Calculated properties

## hexagonal HfTaB₄ (P6/mmm, #191)
DFT-PBEsol results
unit-cell volume: 56.09 Å³
number of formula units Z: 1
volume per atom: 9.348 Å³

## HfRuCoAl (Imm2)
DFT-PBEsol results
cell volume V (Z = 2): 112.8 Å³